First-principles data

| Crystal | Space group | Method | Remark | Result |
|---|---|---|---|---|
| SrAgAs | P6_3/mmc | HSE06 + spin-orbit coupling | - | undoped carriers of each sign (300 K) 1.3e+15 per cm³; undoped carriers of each sign (600 K) 1.2e+17 per cm³; undoped carriers of each sign (900 K) 8.9e+17 per cm³ |
| ZnIn2Se3S | P1 | r2SCAN + spin-orbit coupling | - | undoped carriers of each sign (900 K) 2.5e+15 per cm³ |
| Sr3Al2Ge2 | Immm | r2SCAN + spin-orbit coupling | The undoped crystal's own electrons and holes change the coefficient by 10 μV/K or more up to 10²¹ per cm³ at 300 K, up to 10²¹ at 600 K and up to 10²¹ at 900 K, and the second set's often at heavier doping and lower temperature too. Those values, of which some even have their sign reversed, hang on the overlap, and on giving electrons and holes the same relaxation time. r2SCAN can close a real gap. HSE06 gives these bands no gap | undoped carriers of each sign (300 K) 2.1e+21 per cm³; undoped carriers of each sign (600 K) 2.1e+21 per cm³; undoped carriers of each sign (900 K) 2.1e+21 per cm³ |
| Ga3AsTeSe2 | Cm | HSE06 + spin-orbit coupling | - | undoped carriers of each sign (600 K) 3.4e+15 per cm³; undoped carriers of each sign (900 K) 1.1e+17 per cm³ |
| CdZn3Se4 | Amm2 | r2SCAN + spin-orbit coupling | - | undoped carriers of each sign (900 K) 3.3e+15 per cm³ |
| PbSnTe2 | R3m | r2SCAN + spin-orbit coupling | The undoped crystal's own electrons and holes change the coefficient by 10 μV/K or more up to 10¹⁹ per cm³ at 300 K, up to 10²⁰ at 600 K and up to 10²⁰ at 900 K, and the second set's often at heavier doping and lower temperature too. Those values, of which some even have their sign reversed, hang on the gap, and on giving electrons and holes the same relaxation time. r2SCAN usually makes a gap too narrow. HSE06 gives these bands a gap of 0.16 eV | undoped carriers of each sign (300 K) 4.3e+18 per cm³; undoped carriers of each sign (600 K) 2.2e+19 per cm³; undoped carriers of each sign (900 K) 5.6e+19 per cm³ |
| TiSnS3 | Pnma | r2SCAN + spin-orbit coupling | The undoped crystal's own electrons and holes change the coefficient by 10 μV/K or more up to 10¹⁹ per cm³ at 600 K and up to 10²⁰ at 900 K, and the second set's often at heavier doping and lower temperature too. Those values hang on the gap, and on giving electrons and holes the same relaxation time. r2SCAN usually makes a gap too narrow. HSE06 gives these bands a gap of 0.82 eV | undoped carriers of each sign (300 K) 2.9e+16 per cm³; undoped carriers of each sign (600 K) 3.7e+18 per cm³; undoped carriers of each sign (900 K) 2.5e+19 per cm³ |
| cubic BaBiO3 | Fm-3m | HSE06 + spin-orbit coupling | - | undoped carriers of each sign (300 K) 2.9e+17 per cm³; undoped carriers of each sign (600 K) 8.3e+18 per cm³; undoped carriers of each sign (900 K) 3.1e+19 per cm³ |
| K2PdC2 | P-3m1 | r2SCAN + spin-orbit coupling | - | undoped carriers of each sign (900 K) 3.1e+16 per cm³ |
| Sr3SnSe4 | Pmm2 | r2SCAN + spin-orbit coupling | The undoped crystal's own electrons and holes change the coefficient by 10 μV/K or more up to 10¹⁸ per cm³ at 900 K, and the second set's often at heavier doping and lower temperature too. Those values hang on the gap, and on giving electrons and holes the same relaxation time. r2SCAN usually makes a gap too narrow. HSE06 gives these bands a gap of 0.98 eV | undoped carriers of each sign (600 K) 9e+15 per cm³; undoped carriers of each sign (900 K) 2.3e+17 per cm³ |
| Ru2HfSi | Fm-3m | r2SCAN + spin-orbit coupling | The undoped crystal's own electrons and holes change the coefficient by 10 μV/K or more up to 10¹⁹ per cm³ at 600 K and up to 10¹⁹ at 900 K, and the second set's often at heavier doping and lower temperature too. Those values hang on the gap, and on giving electrons and holes the same relaxation time. HSE06 gives these bands a gap of 0.80 eV | undoped carriers of each sign (300 K) 8.5e+16 per cm³; undoped carriers of each sign (600 K) 4.4e+18 per cm³; undoped carriers of each sign (900 K) 2.2e+19 per cm³ |
| IrBiP | P21/c | HSE06 + spin-orbit coupling | - | undoped carriers of each sign (300 K) 5.2e+15 per cm³; undoped carriers of each sign (600 K) 1e+18 per cm³; undoped carriers of each sign (900 K) 8.5e+18 per cm³ |
| Ba5PtSe4 | I4/mmm | HSE06 + spin-orbit coupling | - | undoped carriers of each sign (900 K) 2e+15 per cm³ |
| AgCd2GaSe4 | Pm | r2SCAN + spin-orbit coupling | The undoped crystal's own electrons and holes change the coefficient by 10 μV/K or more up to 10²⁰ per cm³ at 300 K, up to 10²⁰ at 600 K and up to 10²⁰ at 900 K, and the second set's often at heavier doping and lower temperature too. Those values, of which some even have their sign reversed, hang on the gap, and on giving electrons and holes the same relaxation time. r2SCAN usually makes a gap too narrow. HSE06 gives these bands a gap of 0.02 eV | undoped carriers of each sign (300 K) 3e+19 per cm³; undoped carriers of each sign (600 K) 7.3e+19 per cm³; undoped carriers of each sign (900 K) 1.2e+20 per cm³ |